Calculated properties

With vdW-DF-C09, we obtain for a (110)-oriented AgAl2V surface (P4/mmm) (5.8 Å film) (remark: doubtful: it includes the strain energy of another functional's geometry) a surface energy per unit area of 1.86 J m-2.

With HSE06+SOC, we obtain for GeHfSe (P4/nmm) an intrinsic Seebeck coefficient at 600 K with DOS scattering of 27 μV K⁻¹.

With r2SCAN, we obtain for AuCu4Y (F-43m) a bulk modulus K of 131 GPa.

With r2SCAN+rVV10, we obtain for Bi5CaY4 (Immm) a modulus of rigidity of 28.0 GPa, an elastic modulus of 71.8 GPa, a Poisson's ratio σ of 0.28, a volumetric mass density of 7.57 g/cc, a bulk modulus B of 54.5 GPa and a universal elastic anisotropy index of 2.0.

With r2SCAN, we obtain for Cu4Zr2Se5S (Cm) a maximum zone-centre phonon frequency ω_max of the modelled cell of 291.8 1/cm and a ΔH_mix relative to Cu2ZrS3 (C2/m) and Cu2ZrSe3 (C2/m) of 8.874 meV/atom.

Calculations on amorphous LaHfOx (La:Hf = 75:25) with r2SCAN+rVV10 (remark: a learned potential made the glass) yield an amorphous limit of thermal conductivity (Cahill–Pohl) at 300 K of 0.74 W m⁻¹ K⁻¹, a high-T Cahill-Watson-Pohl minimum thermal conductivity of 0.80 W m⁻¹ K⁻¹, a v_L of 4.55 km/s and a shear wave velocity of 2.27 km/s.

With r2SCAN+SOC, we obtain for conduction electrons in BiClO2Sr (Cmcm) a S at carrier concentration 1e+18 cm⁻³ and T = 300 K of -620 μV K⁻¹, a S at carrier concentration 1e+19 cm⁻³ and T = 300 K of -423 μV K⁻¹, a S at carrier concentration 1e+20 cm⁻³ and T = 300 K of -236 μV K⁻¹ and a S at carrier concentration 1e+21 cm⁻³ and T = 300 K of -73 μV K⁻¹.

With PBEsol+D3, we obtain for CuO2SSi (Pmc2_1) a density of states within about 0.2 eV of the Fermi energy of 0.464 states/eV per atom.

With PBEsol, we obtain for InPd (P2_13) a modulus of rigidity of 39 GPa and an elastic modulus of 106 GPa.

Calculations on GeSc6Zn5 (Cmmm) with r2SCAN (remark: metallic, and in good metals electrons carry most of the heat) yield a B/G of 1.75, a longitudinal sound velocity v_L of 5.44 km/s, a transverse elastic wave velocity v_t of 3.10 km/s, a mean acoustic wave velocity of 3.44 km/s, a Debye characteristic temperature of 388 K and a κ_L,min of 0.93 W m⁻¹ K⁻¹.

Calculations on Cr2MnSi (Immm) with r2SCAN yield a bulk modulus K of 151 GPa.

Calculations on Sc3In3AlN7 (R3m) with PBEsol yield a bulk modulus K of 203 GPa.